Calculated properties

We ran DFT (r2SCAN) on a (114)-oriented surface of VW (Imma) and found that its workfunction is 4.40 eV.
When a (110)-oriented surface of Sr<sub>6</sub>Al<sub>7</sub>O<sub>16</sub> (I-43d) (terminated by half a plane of O, with Sr<sub>2</sub>Al, 2 O, Sr, AlO, SrO<sub>2</sub>, O, Al, Al<sub>2</sub>O<sub>4</sub>, Al, O, SrO<sub>2</sub>, AlO, Sr, 2 O, Sr<sub>2</sub>Al, 2 O and Sr beneath) is calculated with DFT (r2SCAN), the workfunction is 2.73 eV.
We ran r2SCAN+D3(BJ)-ATM on a (110)-oriented surface of Cu<sub>3</sub>SbTe<sub>4</sub> (Pmn2<sub>1</sub>) (11.1 Å slab) and found that its workfunction is 5.15 eV.
When a (021)-oriented surface of FeNi<sub>2</sub>Ge<sub>3</sub> (Pnma) is calculated with DFT-PBEsol, the workfunction is 4.64 eV.
We ran DFT (r2SCAN) on a (113)-oriented surface of MnFeB (Fmmm) and found that its workfunction is 4.48 eV.
When the (100) surface of TiPdNiAu (I-4m2) (7.7 Å film) is calculated with hybrid DFT (HSE06), the workfunction is 4.38 eV.
When a (310)-oriented surface of YNi<sub>2</sub>B<sub>2</sub> (C2/c) (NiB<sub>2</sub>-terminated, with Y beneath) is calculated with DFT (r2SCAN), the workfunction is 3.93 eV.
When a (101)-oriented surface of Ba<sub>3</sub>ZrRuO<sub>7</sub> (I4mm) (terminated by half a plane of Ba, with O, Ba and O beneath) is calculated with DFT (r2SCAN), the workfunction is 1.58 eV.
We ran DFT (r2SCAN) on the (11-26) surface of TaBe3 (R-3m) and found that its workfunction is 4.43 eV.
We ran DFT (r2SCAN) on a (22-1)-oriented surface of Fe<sub>7</sub>Al (C2/m) and found that its workfunction is 4.76 eV.
When a (10-11)-oriented surface of DyTaN<sub>2</sub> (P6<sub>3</sub>/mmc) is calculated with DFT (r2SCAN), the workfunction is 3.24 eV.
We ran DFT (r2SCAN) on a (100)-oriented surface of Co<sub>2</sub>Be (I4/mmm) and found that its workfunction is 4.29 eV.